DFT results

| formula | space group | method | remark | energy of mixing from Pb4Se3Te and Pb4S3Te in the Cmmm structure [meV/atom] |
|---|---|---|---|---|
| orthorhombic Pb₄SeS₂Te | Cmmm | optB88-vdW | doubtful: it includes the strain energy of another functional's geometry | 18.62 |